When Ba2InO3Br [P4/nmm, tetragonal] is calculated with r2SCAN, the E_above_hull is 0.0 meV/atom, the cohesive energy per atom is 4.82 eV per atom and the mass per unit volume is 6.06 g/cc. We ran r2SCAN on GdCuSnSe2S [Cmcm, orthorhombic] and found that its E_above_hull is 66 meV/atom, its cohesive energy per atom is 4.29 eV per atom, its mass per unit volume is 6.38 g/cc and its formation energy with SOC is -1.084 eV per atom. When MgV(CO3)2 [R-3] is calculated with r2SCAN+U, the E_above_hull is 15 meV/atom and the mass per unit volume is 3.40 g/cc. When Rb2CuCl2F2 [Immm, orthorhombic] is calculated with r2SCAN, the E_above_hull is 50 meV/atom, the cohesive energy per atom is 3.44 eV per atom and the mass per unit volume is 3.74 g/cc. When Bi2CuPtO6 [P21/c, monoclinic] is calculated with r2SCAN, the E_above_hull is 72 meV/atom, the cohesive energy per atom is 4.08 eV per atom, the mass per unit volume is 9.81 g/cc and the formation energy with SOC is -0.878 eV per atom. We ran r2SCAN on Rb2HgGeO4 [I-4, tetragonal] and found that its E_above_hull is 24 meV/atom, its cohesive energy per atom is 3.65 eV per atom, its mass per unit volume is 5.85 g/cc and its formation energy with SOC is -1.498 eV per atom. We ran r2SCAN+rVV10 on C6H8IN3O2 [P-1, triclinic] and found that its E_above_hull is 404 meV/atom, its cohesive energy per atom is 4.41 eV per atom, its mass per unit volume is 2.22 g/cc and its formation energy with SOC is -0.089 eV per atom. When Cd2MnNpO6 [R-3, rhombohedral] is calculated with r2SCAN+U, the E_above_hull is 29 meV/atom, the mass per unit volume is 7.78 g/cc and the formation energy with SOC is -2.253 eV per atom. We ran r2SCAN+rVV10 on Rb3PrBi2Se6 [C2/m, monoclinic] (remark: 4f levels left out) and found that its E_above_hull is 1 meV/atom, its mass per unit volume is 5.57 g/cc and its formation energy with SOC is -1.237 eV per atom. We ran r2SCAN+rVV10 on LiTlHPO3 [C2, monoclinic] and found that its E_above_hull is 1 meV/atom, its cohesive energy per atom is 4.44 eV per atom, its mass per unit volume is 5.12 g/cc and its formation energy with SOC is -1.782 eV per atom. As measured, it has a density of 4.91 g/cm³ (monoclinic, single crystal). We ran r2SCAN+rVV10 on C16H10F6N2O2Pd [P-1] and found that its E_above_hull is 297 meV/atom, its cohesive energy per atom is 5.11 eV per atom and its mass per unit volume is 2.14 g/cc. We ran r2SCAN+rVV10 on C13H14CoN2O8S2 [P-1, triclinic] and found that its E_above_hull is 203 meV/atom, its cohesive energy per atom is 4.89 eV per atom and its mass per unit volume is 1.83 g/cc.